Computed values

PBEsol+DMFT gives Mo₃Co₄Sn₂ (P3̄m1) (+3.38% [11̄00]/[0001] shear strain) a Sommerfeld coefficient γ of 99.81 mJ/(mol K²).